First-principles data

According to DFT-HSE06, Fe substituting for Co in YCoAl5 (P4/mmm) (16.7% Fe) has a density of states within about 0.4 eV of the Fermi level of 0.246 states/eV per atom.